At the DFT (r2SCAN) level, Rb5IO6 (C2/m) shows an E_hull of 0.0 meV atom⁻¹, a cohesive energy (E_coh) of 3.13 eV/atom, a density of 4.57 g/cc and a formation energy E_f calculated with spin–orbit coupling (SOC) of -1.287 eV/atom.